Calculated properties

r2SCAN run on WTc3O12 (space group Im-3m) finished: magnetic moment = 0.00 μB/formula unit
r²SCAN+rVV10 run on CrFe3As3 (space group P2_1/m) (remark: the magnetic order is undecided) finished: magnetic moment per formula unit = 11.08 μB
r2SCAN run on Sc2MgC (space group P6_3/mmc) (remark: the magnetic order is undecided) finished: net magnetic moment = 0.26 μB per formula unit
vdW-DF3-opt2 run on ThAl2C2 (space group P-3m1) finished: total magnetic moment per formula unit = 0.00 μB
HSE06+D3 run on cubic boron monoarsenide (space group F-43m) finished: magnetic moment per formula unit = 0.00 μB
r²SCAN+U+rVV10 run on WTeBr9 (space group P2_1/m) finished: total magnetic moment = 0.00 μB/formula unit
r2SCAN run on Np2Ni2In (space group P4/mbm) finished: total spin moment = 0.00 μB/formula unit
PBEsol run on GdH3 (space group P63/mmc) (remark: other calculations of this phase find no net moment) finished: net moment = 6.99 μB/formula unit
r²SCAN+rVV10 run on CsYZnS3 (space group Cmcm) finished: total spin moment per formula unit = 0.00 μB
r²SCAN+rVV10 run on TmCoI (space group P-3m1) (remark: 4f moments left out; the magnetic order is undecided) finished: magnetic moment = 1.10 μB/formula unit
r2SCAN run on perovskite-type SmRh3B finished: total magnetic moment = 4.42 μB per formula unit
r2SCAN run on disodium pentasulfide (space group R-3) finished: total spin moment per formula unit = 0.00 μB